[GW (G0W0@HSE06)] Cu3PSSe3 (Cm): theoretical band gap = 1.05 eV
[HSE06] amorphous Zr2Al2O7, Pt on Al's site (remark: this method missed its lab check; a learned potential made the glass): SD of vertical charge transition level from E_VBM across defect sites (q: +1 → 0) = 0.99 eV, SD of vertical charge transition level from E_VBM across defect sites (q: 0 → +1) = 0.57 eV, SD of vertical charge transition level from E_VBM across defect sites (q: 0 → -1) = 0.61 eV, SD of vertical charge transition level from E_VBM across defect sites (q: -1 → 0) = 0.30 eV, SD of vertical charge transition level from E_VBM across defect sites (q: -2 → -1) = 0.64 eV, SD of vertical charge transition level from E_VBM across defect sites (q: -2 → -3) = 0.59 eV
[r2SCAN] intermetallic Ba2Ag15Sn2 (R-3m): volume-normalised absorption cross-section of a small spherical particle in water over 400–700 nm = 30 μm²/μm³, volume-normalised absorption cross-section of a small spherical particle in water over 700–1350 nm = 3.3 μm²/μm³
[HSE06] NiO2 (nickel oxide) (P63/mmc): theoretical minimum direct band gap = 2.83 eV, theoretical E_gap with SO coupling = 2.71 eV
[r2SCAN for the defects, against the other code's G0W0 band edges] TlInS2 (thallium indium sulfide) (R-3m): Fermi-level limit for hole doping measured upward from the one-shot GW valence band top = 0.12 eV, n-type Fermi-level limit below the G₀W₀ conduction band edge = -0.09 eV
[r2SCAN with HSE06 band edges] TaRuAs (tantalum ruthenium arsenide) (F-43m), tantalum vacancy: (2−/3−) level relative to the valence band maximum = 1.08 eV, (2−/3−) level's depth below the conduction band minimum = 0.25 eV
[r2SCAN] La2MgIrO6 (P21/c): bulk modulus B0 = 159 GPa
[r2SCAN+SOC] BeP2 (beryllium phosphide) (C2/c) (remark: The undoped crystal's own electrons and holes change the coefficient by 10 μV/K or more up to 10¹⁸ per cm³ at 900 K, and the second set's often at heavier doping and lower temperature too. Those values hang on the gap, and on giving electrons and holes the same relaxation time. r2SCAN usually makes a gap too narrow. HSE06 gives these bands a gap of 1.53 eV): thermopower of the undoped material at 600 K assuming DOS-proportional scattering = 344 μV K⁻¹, thermopower of the undoped material at 900 K assuming DOS-proportional scattering = 211 μV K⁻¹